Computed values

- SbP9 (space group P2_1/m, #11): r2SCAN+rVV10 magnetic moment 0.00 μB/atom
- Zn5Pr (space group P6/mmm, #191): r²SCAN energy below which phonons contribute half of the electrical resistivity at 77 K 10 meV
- ZnMgS2 (space group Cm, #8): r²SCAN (remark: signs depend on the cell's orientation) EO coefficient r62 0.45 pm/V, EO coefficient r13 -0.41 pm/V, EO coefficient r51 -0.34 pm/V, EO coefficient r33 -0.28 pm/V
- amorphous Al52Si48 oxide: r2SCAN+rVV10 (remark: a learned potential made the glass; this method failed its lab check; its conductivities tend to be low) Allen–Feldman κ at 100 K 0.470 W m-1 K-1, Allen–Feldman κ at 150 K 0.688 W m-1 K-1, Allen–Feldman κ at 200 K 0.847 W m-1 K-1, Allen–Feldman κ at 250 K 0.964 W m-1 K-1, Allen–Feldman κ at 400 K 1.17 W m-1 K-1, Allen–Feldman κ at 500 K 1.24 W m-1 K-1
- BaSBr (space group C2/m): HSE06 E_f -1.90 eV/atom
- B8P5Sb3 (space group Pm): LDA theoretical E_g (direct) 0.243 eV
- ZnHf3N (space group C2/m, #12): r²SCAN 450 nm reflectance 49 %, 550 nm reflectance 52 %, 633 nm reflectance 51 %, 650 nm reflectance 51 %
- In5GaP4As2 (space group P3m1), neutral As-on-P antisite (site 2 of 4), 36-atom cell, from the pure elements: r²SCAN defect formation energy 0.00 eV
- InCd3Ca4 (space group I4/mmm, #139): r²SCAN CIELAB lightness L* 77, CIELAB a* (+ red, − green) -4, CIE 1976 b* coordinate -6, chroma (C*_ab) 8
- chalcopyrite SnBeAs2: r²SCAN D_calc 5.17 g/cc, energy relative to competing phases -73 meV/atom, E_coh 3.43 eV/atom
- PuPmK2O6 (space group Fm-3m, #225): r²SCAN (remark: 4f levels left out) ΔE_hull 0.0 meV/atom, D_calc 5.81 g/cc, total moment (4f moments not included) 0.00 μB per formula unit
- CoAgKCl6 (space group C2, #5): r2SCAN+U+rVV10 ΔE_hull 77 meV/atom, D_calc 2.92 g/cc
- Fe4TaSc (space group F-43m, #216): r2SCAN + SOC spin magnetization μ₀M 1.01 T
- Lu2BaS4 (space group Pnma, #62): r²SCAN bulk elastic modulus 68 GPa
- Ca2Ni4InSb3 (space group P-4m2): r²SCAN CIELAB lightness L* 73, CIELAB a* (+ red, − green) 2, CIE 1976 b* coordinate 17, chroma (C*_ab) 17
- Mg2LaSb2 (space group P-3m1, #164): r²SCAN temperature coefficient of resistivity at 300 K 0.34 % per K, ρ(77 K) 14 micro-ohm cm, 8 nm wire resistivity at 300 K along the best of three axes 59 micro-ohm cm, current-weighted MFP at 300 K 4.2 nm, Drude momentum relaxation time at 300 K 7.5 fs, electronic thermal conductivity from the Wiedemann–Franz law at 300 K 12 W m-1 K-1
- Nb4Ta5Zr (space group P4/mmm, #123): r²SCAN G-modulus 48.5 GPa, modulus of elasticity in tension 133 GPa, Poisson's ratio 0.37, D_calc 12.2 g/cc, bulk modulus B 172 GPa, universal anisotropy factor A_U 0.14
- Sc2AsSb (space group R-3m, #166): MACE-MPA-0 (machine-learned potential) E_f -1.14 eV/atom
- Bi2SiSe5 (space group R-3m, #166): r2SCAN+rVV10 magnetic moment 0.00 μB/atom
- Cr5Te6Se2 (space group C2/m, #12): r²SCAN free-carrier plasma frequency 2.15 eV, root mean square (RMS) electron velocity on the Fermi surface 3.80 ×10⁵ m/s, ρ_0λ product 43.3 ×10⁻¹⁶ Ω m², minimum plasma frequency 2.02 eV, ħω_p (max) 2.35 eV, product of bulk resistivity and mean free path (ρ_0λ) along the optimal axis 35.5 ×10⁻¹⁶ Ω m²
- ZnCr2SnO6 (space group R3): r2SCAN+U C15 6.2 GPa
- Sb4(P2Se6)3 (space group P21/c), N on Se's site, site 4e at 0.13 0.15 0.06: r2SCAN+rVV10 with HSE06 band edges (remark: further charges may be stable) ZPL position for electron capture by a center of charge 0 1.83 eV, Franck–Condon relaxation energy on electron trapping by the 0 charge state 0.47 eV, mean phonon energy of the q → q − 1 electron-capture transition with q = 0 21 meV, S (Huang–Rhys, lower bound) for e⁻ capture at q = 0 22.4, configuration-coordinate crossing-point barrier for electron capture by the 0 charge state 0.97 eV, peak photon energy emitted if electron capture by the 0 charge state is radiative 1.35 eV
- GdK3Si2O7 (space group P6_3/mcm, #193): r²SCAN B/G ratio 2.02, longitudinal wave velocity 6.56 km s⁻¹, transverse elastic wave velocity v_t 3.59 km s⁻¹, average sound speed v_avg 4.00 km s⁻¹, Debye temp. 474 K, glass limit of κ_lat 1.2 W m-1 K-1
- BeZnS2 (space group Cm, #8), electron transport: HSE06 + SOC (PF/τ)_max (300 K) 9.0 ×10¹⁰ W/(m K² s), (PF/τ)_max (600 K) 26 ×10¹⁰ W/(m K² s), (PF/τ)_max (900 K) 46 ×10¹⁰ W/(m K² s)
- cubic Sc2O3 (space group Ia-3), vacancy of O next to a vacancy of Sc: HSE06 (-/2-) double acceptor level above the valence band 4.65 eV, (-/2-) double acceptor level below the conduction band 1.05 eV, (2-/3-) triple acceptor level above the valence band 5.42 eV, (2-/3-) triple acceptor level below the conduction band 0.28 eV
- α-quartz silica (space group P3_221, #154), As–vacancy defect pair (As_Si–V_Si): HSE06 pair binding energy for neutral defects (positive if bound) 2.86 eV
- phosphorus trioxide (P2O3) (space group R3m, #160): r2SCAN+D3(BJ) E_f -1.59 eV/atom [experimental value: P4O6 (monoclinic, P21/m): formation enthalpy -1640 kJ/mol, or -1.7 eV/atom (298 K)]
- Lu3As2Bi (space group P-3m1, #164): HSE06 E_f -1.41 eV/atom
- SnZnCa2 (space group P2_1/m, #11): r²SCAN G-modulus 29.0 GPa, modulus of elasticity in tension 69.7 GPa, Poisson's ratio 0.20, D_calc 3.95 g/cc, bulk modulus B 38.1 GPa, universal anisotropy factor A_U 0.61
- P6_1 In2Se3(10-10)/Pmn2_1 Ag3PS4(100) interface, lattice match 2: r2SCAN+rVV10 with HSE06 band edges band offset VBM(In2Se3) − VBM(Ag3PS4) 0.269 eV, band offset CBM(In2Se3) − CBM(Ag3PS4) -0.163 eV
- Sr4AlRuO8 (space group Cmmm): r2SCAN shifted to the HSE06 gap refractive index n_a at 589 nm 2.38, real part of the refractive index for E ∥ b at 589 nm 2.19, real part of the refractive index for E ∥ c at 589 nm 2.37
- La4B2CI5 (space group C2/m, #12): r2SCAN+rVV10 free-carrier plasma frequency 1.52 eV, root mean square (RMS) electron velocity on the Fermi surface 5.10 ×10⁵ m/s, ρ_0λ product 116 ×10⁻¹⁶ Ω m², minimum plasma frequency 0.06 eV, ħω_p (max) 2.62 eV, product of bulk resistivity and mean free path (ρ_0λ) along the optimal axis 39.1 ×10⁻¹⁶ Ω m²